Calculated properties

Crystal, Space group, Method, Bulk modulus B [GPa]
trigonal N2 S1 Zr2, P-3m1, r2SCAN meta-GGA, 169
monoclinic Al2 La8 Pd1, C2/m, r2SCAN meta-GGA, 38